{"compound": "VO2(B)", "space_group": "C2/m", "lab value": "VO2 (monoclinic, low-temperature, P21/c): linear thermal expansion coefficient = 6.4 10⁻⁶/K (290 to 335 K, average over directions)", "method": "r2SCAN meta-GGA", "proportion of the positive part of the thermal expansion coefficient α at 300 K cancelled by phonons with Grüneisen parameter γ < 0, from the r2SCAN functional [%]": 13, "direction-averaged CLTE at 300 K (full QHA with r2SCAN) [ppm/K]": 4.7, "relaxation strength for thermoelastic damping (TED) at 300 K from r2SCAN [parts per thousand]": 3.34}
{"compound": "Rb2Li2GeO4", "space_group": "P-1", "method": "r2SCAN meta-GGA", "proportion of the positive part of the thermal expansion coefficient α at 300 K cancelled by phonons with Grüneisen parameter γ < 0, from the r2SCAN functional [%]": 0.00, "Eα² at 300 K (Young's modulus E, mean linear CTE α from r2SCAN) [J/(m³ K²)]": 36.4}